compound  symmetry  theory  result
FeCoSe<sub>2</sub>  P-4m2  HSEsol  unit cell volume 88.88 Å³; number of formula units Z 1; volume per atom 22.22 Å³
Pd<sub>2</sub>LiH<sub>2</sub>  I4/mmm  r2SCAN  unit cell volume (Z = 2) 96.90 Å³
GeSi4  C2/m  PBEsol  unit cell volume (20 atoms) 417.6 Å³
gamma-TiCu  P4/nmm  EAM (force field)  unit cell volume (4 atoms) 59.39 Å³